DFT results

- Ca2Ni4Sn3Ge (P-4m2), 119Sn Mössbauer spectrum: r2SCAN mean isomer shift against CaSnO3 or SnO2 1.76 mm/s
- PtAuSn6 (C2/m), 119Sn Mössbauer spectrum: r2SCAN mean isomer shift against CaSnO3 or SnO2 2.29 mm/s
- Ba2Ir3AgSn4 (P-4m2), 119Sn Mössbauer spectrum: r2SCAN mean isomer shift against CaSnO3 or SnO2 1.77 mm/s
- Ni7Sn3 (C2/m), 119Sn Mössbauer spectrum: r2SCAN mean isomer shift against CaSnO3 or SnO2 1.41 mm/s
- La2RhPd3Sn2 (P3m1), 119Sn Mössbauer spectrum: r2SCAN mean isomer shift against CaSnO3 or SnO2 1.67 mm/s
- Ba2Mg4InSn3 (P-4m2), 119Sn Mössbauer spectrum: r2SCAN mean isomer shift against CaSnO3 or SnO2 1.91 mm/s
- Ti2Pd2SnGe (Pm), 119Sn Mössbauer spectrum: r2SCAN mean isomer shift against CaSnO3 or SnO2 1.56 mm/s